| crystal | symmetry | theory | remark | result |
|---|---|---|---|---|
| BaMg₂AgIn | I4mm | r²SCAN | elastically unstable | crystal density 4.77 g/cc |
| Cd₂GeS₄ | I4̄ | r²SCAN | - | crystal density 4.22 g/cc; energy relative to competing phases 13 meV/atom; cohesive energy (E_coh) 3.16 eV/atom |
| Zn2Sc2O5 | P63/mmc | r²SCAN | - | crystal density 4.57 g/cc; energy relative to competing phases 110 meV/atom; cohesive energy (E_coh) 5.56 eV/atom |
| Bi₂SbSe₅ | C2/m | r²SCAN+rVV10 | - | crystal density 6.69 g/cc; energy relative to competing phases 34 meV/atom; cohesive energy (E_coh) 3.01 eV/atom |